Simulation summary

## LiCu2CoO4 in P2/m
r2SCAN+U results
unit-cell volume (8 atoms): 71.60 Å³

## InGaF4 in C2/c
r2SCAN results
unit-cell volume (24 atoms): 374.6 Å³

## rhombohedral La₂SnBr₂ in R-3m
HSE06+D3 results
unit-cell volume (hexagonal axes): 544.3 Å³
number of formula units Z: 3

## tetragonal Mo₈Ni in I4/mmm
MACE-MPA-0 (machine-learned potential) results
unit-cell volume (Z = 2): 274.1 Å³

## tetragonal CsCd₂Te₃ in P4₂/mmc
r2SCAN+rVV10 results
unit-cell volume: 458.4 Å³
number of formula units Z: 2

## rhombohedral Cd₂Zn₂SeTe₃ in R3m
PBE results
unit-cell volume (hexagonal axes): 748.7 Å³
number of formula units Z: 3

## rhombohedral Sc₄Au₃In in R-3m
PET-OMat-S (machine-learned potential) results
unit-cell volume (hexagonal axes): 491.3 Å³
number of atoms in the cell: 24

## trigonal ZrTa₅CN₅ in P3m1
r2SCAN results
unit-cell volume: 131.4 Å³
number of atoms in the cell: 12
volume per atom: 10.95 Å³